{"formula": "PdMg5", "sg": "No. 189", "xc": "HSE03", "unit cell volume [Å³]": 118.0, "number of formula units Z": 1, "volume per atom [Å³]": 19.67}
{"formula": "Ba3CaGeN4", "sg": "No. 5", "xc": "DFT (r2SCAN)", "unit cell volume [Å³]": 718.6, "number of atoms in the cell": 36}